Calculated properties

| formula | symmetry | system | theory | remark | result |
|---|---|---|---|---|---|
| Ni2ZnSn2Pb2 intermetallic | Cm | - | DFT-PBEsol | - | volume per atom 20.3 Å³/atom |
| cesium tin hydride Cs2SnH6 | Fm-3m | - | DD-r2SCANH | - | calculated minimum direct energy gap 4.489 eV |
| Na3VOS3 | Pnma | - | DFT-r2SCAN | - | electron effective mass for density of states calculations 7.9 m_0; electron effective density of states (Nc) at room temperature 5.6e+20 per cm³; gap to the next-higher conduction band 0.00 eV; hole eff. mass 4.6 m_0; density-of-states mass md* for holes 4.0 m_0; effective valence band density of states (300 K) 2e+20 per cm³ |
| Sc5Ag4Zn intermetallic | P4/mmm | -4.5% strain along the [110] axis, no transverse cell relaxation | DFT-HSE06 | - | calculated electronic band gap 0.00 eV |
| TiMnRh2 intermetallic | P4/mmm | same cell size and shape as ScMnRh2 | PBEsol+DMFT | - | calculated electronic band gap 0.00 eV |
| CaNi2Pt | R-3m | - | DFT-r2SCAN | - | Ca-3d N(EF) per eV per Ca atom 0.14; Ni-3d N(EF) per eV per Ni atom 0.73; Pt-5d N(EF) per eV per Pt atom 0.31 |
| Li3MnCl6 | P21/c | - | r2SCAN+U shifted to the HSE06 gap | - | n at 589 nm along the indicatrix axis 54° from the crystallographic c axis 1.78; refractive index along the b axis at 589 nm 2.11; n(589 nm) at 25° from the a axis 2.17 |
| CoRu5Ga6 intermetallic | Immm | - | DFT-r2SCAN | - | average Co Bader charge -0.07 e; average Ru Bader charge -0.62 e; average Ga Bader charge 0.53 e |
| Y2Cu3Ga5 intermetallic | P4mm | - | DFT-PBEsol | - | enthalpy of formation -0.49 eV atom⁻¹ |
| C13H10NO2P | C2 | - | r2SCAN+rVV10 | - | electron effective mass for density of states calculations 10 m_0; electron effective density of states (Nc) at room temperature 8.4e+20 per cm³; gap to the next-higher conduction band 0.35 eV; hole eff. mass 8.6 m_0; density-of-states mass md* for holes 11 m_0; effective valence band density of states (300 K) 8.7e+20 per cm³ |
| MgZrIrIn intermetallic | F-43m | - | DFT (LDA) | - | enthalpy of formation -0.55 eV atom⁻¹ |
| PdSe2 bilayer | - | - | r2SCAN+rVV10 | this method failed a lab check: work of separation | energy per unit area required to separate the layers 0.414 J/m2 |